We ran MACE-MPA-0 (machine-learned potential) on tetragonal MnAuSb (P4/nmm) (remark: not the ground state) and found that its lowest zone-centre optic mode frequency (negative when imaginary) is -43.32 1/cm.